hybrid DFT (HSE06) predicts that Hg3ZnS3Te (space group Pm) has a calculated band gap of 0.56 eV.

hybrid DFT (HSE06) gives trigonal AcHfIrO$_6$ (space group P312, no. 149) a calculated band gap of 1.67 eV.

optB86b-vdW predicts that monoclinic Hg$_3$STe$_2$ (space group Cc, no. 9) has a calculated band gap of 0.00 eV.

hybrid DFT (HSE06) predicts that triclinic C$_{12}$H$_{17}$Cl$_3$N$_2$Pd (space group P$\bar{1}$, no. 2) has a calculated band gap of 3.95 eV.

GW (G0W0 from r2SCAN) predicts that monoclinic BiScS$_3$ (space group P2$_1$/m, no. 11) has a calculated band gap of 2.12 eV.

hybrid DFT (HSE06) gives trigonal LiLa$_2$Fe$_2$Po$_2$O$_{12}$ (space group P3, no. 143) a calculated band gap of 1.00 eV.

PBEsol+DMFT gives tetragonal Mn$_3$Pd (space group P$\bar{4}$m2, no. 115) a calculated band gap of 0.00 eV.

DFT (PBEsol) gives trigonal CsCaLaCl$_6$ (space group P312, no. 149) a calculated band gap of 4.84 eV.

DFT (PBEsol) predicts that tetragonal TiPtAu$_2$ (space group P4/mmm, no. 123) has a calculated band gap of 0.00 eV.

hybrid DFT (HSE06) predicts that orthorhombic BaNa$_2$GeSSe$_3$ (space group Cmm2, no. 35) has a calculated band gap of 2.84 eV.

hybrid DFT (HSE06) predicts that WCo2Cu (space group I4/mmm) has a calculated band gap of 0.00 eV.

SCAN+rVV10 gives monoclinic TiSnSe$_4$ (space group C2/m, no. 12) a calculated band gap of 0.00 eV.